We ran LDA on SbSeCl (P21/m) and found that its volume of the conventional unit cell is 159.0 Å³ and its number of formula units Z is 2.